DFT results

We ran r2SCAN+U shifted to the HSE06 gap on Ag2ZnMnO4 (P2/m) and found that its refractive index at 589 nm (at 26° from c) is 2.90, its refractive index at 589 nm (at 43° from a) is 2.98 and its refractive index at 589 nm (along b) is 3.08.